DFT results

r2SCAN + SOC predicts that electrons in C₈H₆Br₂HgN₄ (space group P2₁/c) has an absolute Seebeck coefficient S(T = 300 K) at doping level N = 1e+18 cm⁻³ of -677 μV/K, an absolute Seebeck coefficient S(T = 300 K) at doping level N = 1e+19 cm⁻³ of -478 μV/K, an absolute Seebeck coefficient S(T = 300 K) at doping level N = 1e+20 cm⁻³ of -279 μV/K and an absolute Seebeck coefficient S(T = 300 K) at doping level N = 1e+21 cm⁻³ of -77 μV/K.